Calculated properties

We ran r²SCAN on fluorine at an interstitial site (F_i) in non-crystalline Al2HfO5 (site-averaged, EF at the VBM, chemical potential referenced to molecular F2) (remark: the same calculation in HSE06 failed its lab check; a learned potential made the glass) and found that its formation energy for q = 0 is -1.47 eV and its formation energy for q = -1 is -1.07 eV.
We ran r²SCAN on Hf on Ta's site in amorphous Ta2O5 (mean over sites, Fermi level at the valence band's top, against hcp Hf and bcc Ta) (remark: the same calculation in HSE06 failed its lab check; a learned potential made the glass) and found that its formation energy for q = 0 is 0.82 eV, its formation energy for q = -1 is 1.05 eV and its formation energy for q = -2 is 4.85 eV.